Simulation summary

[r2SCAN] Zn3Cu2 (#43): calculated band gap E_g = 0.00 eV
[rVV10] Mo2Ta2S5Te3 (P3m1) (remark: doubtful): total magnetic moment per atom = 0.04 μB per atom
[r2SCAN] Pt5CoSb (#123): shear modulus = 74.7 GPa, Young's modulus = 200 GPa, Poisson's ratio ν = 0.34, volumetric mass density = 16.5 g/cm3, bulk modulus of elasticity = 203 GPa, universal anisotropy index (5G_V/G_R + K_V/K_R − 6) = 0.39
[r2SCAN+rVV10 with HSE06 band edges] Sn2LiBrCl4 (#12), v_Br center, at the allowed chemical potentials that minimize its formation energy (remark: By its imaginary polar vibration the perfect crystal would distort at 0 K, and these numbers are for the undistorted form): formation energy for E_F in the middle of the band gap = 0.37 eV
[HSE06] cubic Mn7CaO12: calculated E_g (one spin channel) = 4.72 eV
[r2SCAN+rVV10] Ti3Al (0001) (P63/mmc) on top of Ta3N5 (110) (Cmcm): minimum distance across the interface d_min = 1.92 Å, potential step due to the interface dipole = 0.09 eV
[HSE06] ZrCo4Ni (F-43m): calculated band gap E_g = 0.00 eV
[r2SCAN] Sn2Au5Ge2 (#12): Fermi-level density of states = 0.32 per eV per atom